First-principles data

beta-Y2NCl3, +1.2% uniaxial strain along [010]
functional: PBEsol
direction-averaged hole mass mh (harmonic mean): 2.358 mₑ
E(ε) − E(0): 0.821 meV/atom
uniaxial stress (tension positive): 1.020 GPa

Na5H4F (R-3m, no. 166), -1% biaxial strain in the (0001) plane
functional: mBJ
direction-averaged hole mass mh (harmonic mean): 4.591 mₑ

BaBiSbO6 (P312, no. 149), on the lattice of BaBiAsO6
functional: PBEsol+D3(BJ)
direction-averaged hole mass mh (harmonic mean): 2.565 mₑ

magnesium tin zinc telluride MgSnZn2Te4 (I-4, no. 82)
functional: BEEF-vdW
direction-averaged hole mass mh (harmonic mean): 0.700 mₑ

rubidium lanthanum silver iodide Rb2LaAgI6 (P-3m1, no. 164)
functional: vdW-DF3-opt1
direction-averaged hole mass mh (harmonic mean): 0.947 mₑ

In2Ga2P2AsSb (P-4, no. 81), 2 + 2 superlattice
functional: r2SCAN
direction-averaged hole mass mh (harmonic mean): 0.125 mₑ

Li2AlGaS3Se (P1, no. 1)
functional: rVV10
direction-averaged hole mass mh (harmonic mean): 0.654 mₑ
ΔE_mix vs. C2 Li2Ga2S3Se and C2 Li2Al2S3Se: 0.682 meV/atom

lanthanum zinc platinum oxide La2ZnPtO6 (P21/c, no. 14)
functional: TM
direction-averaged hole mass mh (harmonic mean): 1.887 mₑ

SO3 (P21/c), -2% uniaxial strain along [001]
functional: r2SCAN+D3(BJ)
direction-averaged hole mass mh (harmonic mean): 3.169 mₑ
E(ε) − E(0): 0.888 meV/atom
uniaxial stress (tension positive): -0.581 GPa

Tl5Br4I (C2/m, no. 12)
functional: r2SCAN
remark: doubtful
direction-averaged hole mass mh (harmonic mean): 0.441 mₑ

lead molybdenum oxide Pb3MoO6 (C2/m, no. 12), -2% biaxial strain in the (001) plane
functional: WC
direction-averaged hole mass mh (harmonic mean): 0.606 mₑ

KAuCl4 (potassium tetrachloroaurate) (C2/c, no. 15)
functional: SCAN
direction-averaged hole mass mh (harmonic mean): 2.383 mₑ

C2H6Zn (P21/c), on the lattice of C2H6Hg
functional: r2SCAN+D3(BJ)
remark: doubtful
direction-averaged hole mass mh (harmonic mean): 3.126 mₑ

Cu2AlGaCl8 (C2)
functional: SOGGA
remark: doubtful
direction-averaged hole mass mh (harmonic mean): 4.742 mₑ

In2PSb (Pmn21)
functional: mBJ
remark: doubtful: the gap is so narrow that the bands may be inverted
direction-averaged hole mass mh (harmonic mean): 0.088 mₑ

potassium strontium phosphide KSrP (F-43m, no. 216)
functional: PBEsol
remark: doubtful
direction-averaged hole mass mh (harmonic mean): 1.312 mₑ

TeO2 (tellurium dioxide) (C2/c, no. 15), +4.5% shear strain between [100] and [010]
functional: HSE06+D3
direction-averaged hole mass mh (harmonic mean): 1.025 mₑ
E(ε) − E(0): 1.491 meV/atom
shear stress: 0.689 GPa

BaMoO4 (barium molybdate) (I41/a, no. 88), at 16 GPa
functional: SCAN
remark: doubtful
direction-averaged hole mass mh (harmonic mean): 2.704 mₑ

Ca2CrO3Cl (P4/nmm, no. 129)
functional: r2SCAN+rVV10
direction-averaged hole mass mh (harmonic mean): 2.823 mₑ
G_VRH: 58.18 GPa
isotropic Young's modulus in the Voigt–Reuss–Hill (VRH) scheme: 142.8 GPa
elastic stiffness c11: 228.0 GPa
elastic stiffness c12: 68.92 GPa
elastic stiffness c13: 46.29 GPa

Sc2Se2Te (Immm, no. 71)
functional: rSCAN
direction-averaged hole mass mh (harmonic mean): 0.253 mₑ

Cs4SrCaMg2Bi4 (Ama2)
functional: PBEsol
remark: doubtful
direction-averaged hole mass mh (harmonic mean): 0.682 mₑ

ZnAsInS4 (Imma, no. 74)
functional: r2SCAN
remark: doubtful
direction-averaged hole mass mh (harmonic mean): 0.746 mₑ

Ba3La2Y2O9 (R3)
functional: r2SCAN+D3(BJ)
direction-averaged hole mass mh (harmonic mean): 1.367 mₑ

C10H4N4S4 (P21/c)
functional: HSE06+D3
remark: doubtful
direction-averaged hole mass mh (harmonic mean): 1.279 mₑ